Simulation summary

HfO$_9$Pb$_3$Ti$_2$ (space group P4/mmm, no. 123) / MACE-MPA-0 (machine-learned potential) / unit-cell volume (15 atoms): 198.2 Å³
SbIn3S4Te2 (space group Cm) / PET-OMAD-S+D3(BJ) (machine-learned potential) / volume of the unit cell: 578.3 Å³ / number of atoms in the cell: 20